LaCu₁₁Al [C2/m, no. 12] by DFT (r2SCAN) => reflectance (450 nm) 55 %, reflectance (550 nm) 61 %, reflectance (633 nm) 71 %, reflectance (650 nm) 73 %
rutile TiO₂ [P4₂/mnm, no. 136], Nᵢ, in the growth environment that most promotes this defect by r2SCAN with HSE06 band edges => formation energy with Fermi level at valence band top (charge -1) 7.42 eV, formation energy with Fermi level at valence band top (charge -2) 10.93 eV, formation energy with Fermi level at valence band top (charge -3) 12.66 eV
Mg₅AgIn₂ [Imm2, no. 44] by DFT (r2SCAN) => mean Bader basin volume (Mg) 9.1 Å³, mean Bader basin volume (Ag) 40.5 Å³, mean Bader basin volume (In) 42.4 Å³
Ag₄Li₂InGa [P4/mmm, no. 123] by DFT-PBEsol => density of states within about 0.2 eV of the Fermi level 0.278 states/eV per atom, shear modulus (Hill average) 28.38 GPa, Young's modulus (Hill average) 76.04 GPa, Poisson's ratio (Hill average) 0.340, longitudinal speed of sound in a polycrystal 3.809 km/s, transverse speed of sound in a polycrystal 1.877 km/s